First-principles data

formula & space group & theory & result \\
\hline
LaSc2Mg & P4mm & r2SCAN & mean net atomic charge of La from Bader analysis 0.13 e; mean net atomic charge of Mg from Bader analysis -0.50 e \\
In3CrF6 & P4/mnc & r2SCAN+U & mean net atomic charge of In from Bader analysis 0.94 e; mean net atomic charge of Cr from Bader analysis 2.03 e; mean net atomic charge of F from Bader analysis -0.81 e \\
Hf3Au2Al & Fd-3m & r2SCAN & mean net atomic charge of Hf from Bader analysis 1.06 e; mean net atomic charge of Au from Bader analysis -2.32 e; mean net atomic charge of Al from Bader analysis 1.48 e \\
ZnIn4 & I4/mmm & r2SCAN & mean net atomic charge of Zn from Bader analysis -0.09 e; mean net atomic charge of In from Bader analysis 0.02 e \\
TlIF & P21/c & r2SCAN+rVV10 & mean net atomic charge of Tl from Bader analysis 0.78 e; mean net atomic charge of I from Bader analysis 0.00 e; mean net atomic charge of F from Bader analysis -0.78 e \\
Ag2CoV2S6 & C2/m & r2SCAN & mean net atomic charge of Ag from Bader analysis 0.39 e; mean net atomic charge of Co from Bader analysis 0.80 e; mean net atomic charge of V from Bader analysis 1.56 e; mean net atomic charge of S from Bader analysis -0.78 e \\
ZnH4C4O4 & C2 & r2SCAN & mean net atomic charge of Zn from Bader analysis 1.40 e; mean net atomic charge of H from Bader analysis 0.07 e; mean net atomic charge of C from Bader analysis 0.85 e; mean net atomic charge of O from Bader analysis -1.27 e \\
Pd12Au3Sb & P4/mmm & r2SCAN & mean net atomic charge of Pd from Bader analysis -0.02 e; mean net atomic charge of Au from Bader analysis -0.17 e; mean net atomic charge of Sb from Bader analysis 0.72 e \\
YSc3Se2 & C2/m & r2SCAN & mean net atomic charge of Y from Bader analysis 1.61 e; mean net atomic charge of Sc from Bader analysis 0.51 e; mean net atomic charge of Se from Bader analysis -1.57 e \\
Mg2BiN & R-3m & r2SCAN & mean net atomic charge of Mg from Bader analysis 1.66 e; mean net atomic charge of Bi from Bader analysis -0.83 e; mean net atomic charge of N from Bader analysis -2.50 e \\
TbCuSi & P63/mmc & r2SCAN & mean net atomic charge of Tb from Bader analysis 1.62 e; mean net atomic charge of Cu from Bader analysis -0.59 e; mean net atomic charge of Si from Bader analysis -1.03 e \\
AgTi3Te6 & R-3 & r2SCAN+rVV10 & mean net atomic charge of Ag from Bader analysis 0.24 e; mean net atomic charge of Ti from Bader analysis 1.47 e; mean net atomic charge of Te from Bader analysis -0.78 e \\
Ti2PdCu & I4/mmm & r2SCAN & mean net atomic charge of Ti from Bader analysis 1.14 e; mean net atomic charge of Pd from Bader analysis -1.46 e; mean net atomic charge of Cu from Bader analysis -0.82 e \\
Fr2KGdCl6 & Fm-3m & r2SCAN+rVV10 & mean net atomic charge of Fr from Bader analysis 0.90 e; mean net atomic charge of K from Bader analysis 0.84 e; mean net atomic charge of Gd from Bader analysis 2.09 e; mean net atomic charge of Cl from Bader analysis -0.79 e \\
K3VO4 & I-42m & r2SCAN & mean net atomic charge of K from Bader analysis 0.85 e; mean net atomic charge of V from Bader analysis 2.23 e; mean net atomic charge of O from Bader analysis -1.20 e \\
PdBi & P63/mmc & r2SCAN & mean net atomic charge of Pd from Bader analysis -0.43 e; mean net atomic charge of Bi from Bader analysis 0.43 e \\